{"formula": "Sm₂Zr₃O₉", "sg": "C2", "xc": "r2SCAN", "remark": "without LO-TO splitting", "highest Γ-point phonon frequency [cm-1]": 677}
{"formula": "TlCu2TaS4", "sg": "Ama2", "xc": "r2SCAN", "remark": "has imaginary modes; without LO-TO splitting", "highest Γ-point phonon frequency [cm-1]": 432}
{"formula": "AlBiO₃", "sg": "C2/m", "case": "+1% (001) biaxial strain", "xc": "PBEsol", "remark": "without LO-TO splitting", "highest Γ-point phonon frequency [cm-1]": 635}
{"formula": "La₃SiO₂N₃", "sg": "Fmm2", "xc": "r2SCAN", "remark": "without LO-TO splitting", "highest Γ-point phonon frequency [cm-1]": 850}
{"formula": "GeTeSe", "sg": "P2₁/m", "xc": "r2SCAN+rVV10", "remark": "without LO-TO splitting", "highest Γ-point phonon frequency [cm-1]": 230}
{"formula": "Ta2O5", "sg": "Cmmm", "case": "at 9 GPa", "xc": "PBEsol", "remark": "without LO-TO splitting", "highest Γ-point phonon frequency [cm-1]": 918}
{"formula": "V₃Mo", "sg": "P4/mmm", "xc": "SevenNet-l3i5 (machine-learned potential)", "remark": "without LO-TO splitting", "highest Γ-point phonon frequency [cm-1]": 224}
{"formula": "Na4Sn2Si3O12", "sg": "R-3c", "xc": "r2SCAN", "remark": "without LO-TO splitting", "highest Γ-point phonon frequency [cm-1]": 1081}